| Crystal | Symmetry | Method | Result |
|---|---|---|---|
| W₂ZnO₄ (tungsten zinc oxide) | #227 | HISS | unit cell volume 607.5 Å³; number of formula units Z 8 |
| GdGaGe (gadolinium gallium germanide) | #109 | r2SCAN | unit-cell volume (12 atoms) 252.1 Å³ |
| MgPd₃As (magnesium palladium arsenide) | #12 | r2SCAN+rVV10 | cell volume V 308.0 Å³; number of formula units Z 4 |
| NbMnB | P-62m | PBE | volume of the conventional unit cell (Z = 3) 100.2 Å³ |